Computed values

ScMn2Fe4Ga4Ge2 [Immm] | r2SCAN | magnetic moment: 12.07 μB/formula unit